Simulation summary

monoclinic Na$_2$Pb$_3$Te$_4$ [C2/m] by r²SCAN shifted to the HSE06 gap+SOC -> calculated absorption onset relative to the band gap 0.03 eV, direct absorption edge (α = 10 μm⁻¹) 1.63 eV, 589 nm absorption coefficient due to k-conserving transitions 31 per μm, photovoltaic efficiency limit of a 0.5 μm film from direct optical transitions 31.3 %
ReCoB [Pnma], double counting: fixed, bands: r2scan, kelvin: 600 by r²SCAN+DMFT at 600 K with a fixed double counting -> magnetic-ion contribution to the states at the poorer edge of the DMFT gap (0 if there is no gap or a wide band sets it) 0.00 %
Cs2LiNpBr6 [Fm-3m] by r²SCAN+rVV10 -> E_above_hull 8 meV atom⁻¹, cohesive energy (E$_{coh}$) 3.67 eV/atom, volumetric mass density 4.78 g/cc
rhombohedral Ba$_2$SeI$_2$ [R$\bar{3}$m] by r²SCAN+rVV10 -> single-layer electron affinity 3.78 eV, out-of-plane distance between a layer's outermost nuclei 7.59 Å, single-layer strain on separation from the parent crystal 0.0 %, interlayer spacing in the crystal 10.89 Å, shortest interlayer contact distance d$_{min}$ 4.32 Å
cubic MgTiPd$_2$ [Fm$\bar{3}$m] by r2SCAN -> elastic stiffness C11 172 GPa, elastic stiffness C12 122 GPa, elastic stiffness C44 61.0 GPa
tetragonal Ba$_2$Au$_5$Ga [I4mm] by r2SCAN -> hyperbolic bandwidth 0.00 eV, average interband ε₂ between 800 and 2500 nm 27
orthorhombic W$_2$Au$_{10}$ZnPd$_3$ [Amm2] by TM (remark: doubtful: it includes the strain energy of another functional's geometry) -> E$_{form}$ 0.15 eV/atom
CaPt2Zn4 [P42/mnm] by r2SCAN -> Ca 3d projected DOS at the Fermi level (states/eV per Ca atom) 0.22, Pt 5d projected DOS at the Fermi level (states/eV per Pt atom) 0.15, Zn 3d projected DOS at the Fermi level (states/eV per Zn atom) 0.008
trigonal CaMg$_2$AsP [P3m1] by r2SCAN (remark: signs depend on the cell's orientation) -> electronic contribution to the electro-optic coefficient r33 0.51 pm/V, electronic contribution to the electro-optic coefficient r51 0.13 pm/V, electronic contribution to the electro-optic coefficient r22 -0.11 pm/V, electronic contribution to the electro-optic coefficient r13 0.13 pm/V
Bi6MnTe10 [R-3m] by r²SCAN+SOC -> μ₀M_spin 0.10 T
orthorhombic V$_6$WRh [Cmmm] by r2SCAN -> electronic density of states at the Fermi level N(E$_F$) 0.79 per eV per atom
Co2NiPd6 [C2/m] by r²SCAN+SOC -> magnetocrystalline anisotropy constant 0.56 MJ/m³, magnetic anisotropy energy (MAE) 0.14 meV per magnetic atom, magnetic anisotropy field H$_K$ 2.1 T, magnetic hardness parameter √(K/(μ₀M_s²)) 1.25, upper limit of the energy product 89 kJ/m³, μ₀M_spin 0.67 T
Pd4Ag3Zn [I4/mmm] by r2SCAN -> unscreened plasma energy of the conduction electrons 5.52 eV, minimum unscreened ħω_p over polarizations 5.30 eV, localised surface plasmon Q factor (−ε$_1$/ε$_2$) for 633 nm light 0.38, solar-weighted absorptance of an optically thick sample 37 %, fraction of daylight transmitted by a 10-nm-thick film 27 %, hyperbolic bandwidth 0.00 eV
monoclinic GeIrTe [P2$_1$/c] by HSE06+SOC -> intrinsic Seebeck coefficient at 600 K 372 uV/K, intrinsic Seebeck coefficient at 900 K 251 uV/K
monoclinic Mn$_4$OsGa [C2/m] by PBEsol (remark: doubtful) -> volumetric mass density 10.94 g/cc, average nearest-neighbour interatomic distance 2.511 Å, lattice parameter along the a axis 8.213 Å, unit-cell edge length b 3.679 Å, lattice parameter c 5.101 Å, angle between the a and c axes of the conventional cell 109.2 degrees
tetragonal HfTiInAl [P4mm], neutral In vacancy defect, 32 atoms per supercell by r²SCAN+SOC -> electronic density of states near the Fermi level (within about 0.4 eV) 0.746 states/eV per atom
triclinic Ba$_2$V$_2$O$_7$ (001) surface [P$\bar{1}$], outermost layer O, subsurface BaO$_3$, from the bulk band edges by r2SCAN -> surface electron affinity 2.55 eV
rhombohedral EuNi$_3$N$_3$ [R$\bar{3}$] by r²SCAN+rVV10 -> volumetric mass density 6.83 g/cc, energy above the lowest-energy combination of other phases 42 meV atom⁻¹, cohesive energy (E$_{coh}$) 4.85 eV/atom, Fermi-level density of states 0.45 per eV per atom
tetragonal AuScTe$_2$ [P$\bar{4}$2$_1$m] by HSE06 -> calculated smallest valence-to-conduction band separation at the same k-point 0.70 eV, calculated E$_g$ (with SOC) 0.46 eV, calculated minimum direct band gap with spin-orbit coupling 0.48 eV
Bi3AsTe6 [R3m] by G0W0 with the Wannier-Mott model (from r²SCAN) (remark: with the binding by the Wannier-Mott model) -> calculated optical gap E$_{opt}$ from G_0W_0 plus the Bethe-Salpeter equation 0.52 eV, lowest direct exciton energy (G0W0+BSE) 0.52 eV
monoclinic AuAlTe [C2/m], valence-band holes by r²SCAN+SOC (remark: The undoped crystal's own electrons and holes change the coefficient by 10 μV/K or more up to 10²⁰ per cm³ at 300 K, up to 10²⁰ at 600 K and up to 10²⁰ at 900 K, and the second set's often at heavier doping and lower temperature too. Those values, of which some even have their sign reversed, hang on the overlap, and on giving electrons and holes the same relaxation time. r2SCAN can close a real gap. HSE06 gives these bands no gap) -> peak relaxation-time-normalized power factor at 300 K 3.6 ×10¹⁰ W/(m K² s), peak relaxation-time-normalized power factor at 600 K 12 ×10¹⁰ W/(m K² s), peak relaxation-time-normalized power factor at 900 K 20 ×10¹⁰ W/(m K² s)
orthorhombic Ga$_2$Al$_2$PAs$_3$ [Pmm2] by HSE06 -> calculated energy band gap 1.98 eV
orthorhombic Y$_2$Fe$_2$Rh$_2$IrB$_4$ [Fmmm] by r2SCAN -> shortest Fe–B distance 1.98 Å, shortest Ir–B distance 2.18 Å, shortest Rh–B distance 2.21 Å, shortest Y–B distance 2.81 Å
amorphous Ga0.8Tm0.2O1.5 on GaN by r2SCAN (remark: a learned potential made the glass) -> insulator density 5.876 g/cc, relative permittivity of the insulating film at optical frequencies 3.444
orthorhombic Hf$_5$Ru$_6$Ga [Immm] by r2SCAN -> interband contribution to ε$_2$ at 0.5 eV 21, interband contribution to ε$_2$ at 0.75 eV 14, interband contribution to ε$_2$ at 1 eV 15, interband contribution to ε$_2$ at 1.25 eV 22, interband contribution to ε$_2$ at 1.5 eV 26, interband contribution to ε$_2$ at 2 eV 22
orthorhombic Si$_2$B$_{11}$P [Cmc2$_1$] by r2SCAN -> magnetic moment per atom 0.00 μB per atom
rhombohedral HgZnO$_2$ [R$\bar{3}$m] by r2SCAN (remark: doubtful) -> hole effective mass (harmonic mean over directions) 1.264 m_0
hexagonal TiCr$_6$P$_4$ [P$\bar{6}$m2] by r2SCAN -> Ti 3d electron count per atom (filled states) 2.9, occupied Ti 3d band center relative to the Fermi level -2.54 eV, Cr 3d electron count per atom (filled states) 5.3, occupied Cr 3d band center relative to the Fermi level -2.31 eV, P 3p electron count per atom (filled states) 3.7, occupied P 3p band center relative to the Fermi level -4.94 eV
trigonal HfTiSe$_2$Te$_2$ [P3m1], +2% (0001) biaxial strain, out-of-plane dimension fixed by optB88-vdW -> calculated energy band gap 0.00 eV
rhombohedral FeScIn$_2$O$_6$ [R3] by r²SCAN+U -> CBM effective mass 12.00 m_0
tetragonal NbRhPtCu [I$\bar{4}$m2] by r2SCAN (remark: metallic, and in good metals electrons carry most of the heat) -> electronic heat conductivity λ$_e$ at 300 K by the Wiedemann–Franz–Lorenz law 74 W/(m·K), bulk/shear modulus ratio 2.57, longitudinal sound velocity 5.33 km s⁻¹, transverse speed of sound 2.70 km s⁻¹, mean sound speed 3.02 km s⁻¹, θ$_{Debye}$ 369 K, minimum phonon thermal conductivity 1.0 W/(m·K)
Al2Mo5 [C2/m] by PBEsol -> volume 15.2 Å^3/atom